crystal & symmetry & method & result \\
\hline
Be4Se3Te & P-43m & MACE-MPA-0 (machine-learned potential) & volume of the unit cell (8 atoms) 152.2 Å³ \\
TmPt3 & Pm-3m & B3LYP & volume of the unit cell (4 atoms) 70.24 Å³ \\
CsCl-type HfRu & - & r²SCAN & volume of the unit cell 33.54 Å³; number of atoms in the cell 2 \\
Sr(OH)2·H2O & Pmc21 & r²SCAN & volume of the unit cell 149.6 Å³; number of formula units Z 2 \\
CrLi2Se2 & P-4m2 & MACE-MPA-0 (machine-learned potential) & volume of the unit cell (5 atoms) 109.9 Å³ \\
Fe2I8Pb & C2/m & r²SCAN+U+rVV10 & volume of the unit cell (Z = 2) 917.0 Å³ \\
Sn2GeSi7 & R3m & DFT-LDA & volume of the unit cell (hexagonal axes) 672.8 Å³; number of atoms in the cell 30 \\
F8Ga2InLi & P-3 & r²SCAN & volume of the unit cell (12 atoms) 176.5 Å³; volume per atom 14.71 Å³ \\
Al10TiW & P312 & SG4 & volume of the unit cell 186.4 Å³; number of atoms in the cell 12 \\
VAsP & C2/m & SOGGA & volume of the unit cell 172.4 Å³; number of formula units Z 4; volume per atom 14.37 Å³ \\
GaIn3P2Sb2 & Cm & r²SCAN+SOC & volume of the unit cell 459.3 Å³; number of formula units Z 2 \\
paraelectric lead bismuth niobate & - & PET-OMAD-S+D3(BJ) (machine-learned potential) & volume of the unit cell 365.6 Å³; number of formula units Z 2 \\
Ga8Ir2NiPtSr4 & Cm & PET-OMat-S (machine-learned potential) & volume of the unit cell (32 atoms) 690.4 Å³; volume per atom 21.57 Å³ \\
lanthanum copper oxytelluride & P4/nmm & GGA-PBE & volume of the unit cell 165.5 Å³; number of atoms in the cell 8 \\
Au2Ga2SSe3 & Cm & r²SCAN+D3(BJ) & volume of the unit cell 403.1 Å³; number of formula units Z 2 \\
Cd6HgSe3Te4 & R3m & GGA-PBEsol & volume of the unit cell (hexagonal axes) 1326 Å³; number of atoms in the cell 42 \\
Ba2CoSe6Zn & Fm-3m & SOGGA11 & volume of the unit cell 963.4 Å³; number of atoms in the cell 40 \\
C2MoZr & P6_3/mmc & HSE12+SOC & volume of the unit cell 89.26 Å³; number of formula units Z 2 \\
Sc3Sn & P6_3/mmc & r²SCAN+SOC & volume of the unit cell 182.2 Å³; number of formula units Z 2 \\
Sr4Ru7Sb8 & Pmma & r²SCAN & volume of the unit cell (76 atoms) 1795 Å³; volume per atom 23.62 Å³ \\
CCaN5Na & P2/m & r²SCAN & volume of the unit cell (8 atoms) 114.9 Å³; volume per atom 14.36 Å³ \\
Ba9Ni4O27Sn5 & Cm & r²SCAN & volume of the unit cell 1277 Å³; number of formula units Z 2 \\
Ga4GeLa2Pd3 & P-4m2 & r²SCAN & volume of the unit cell 197.7 Å³; number of atoms in the cell 10; volume per atom 19.77 Å³ \\
Co7Sn & Fm-3m & BEEF-vdW & volume of the unit cell 389.5 Å³; number of atoms in the cell 32 \\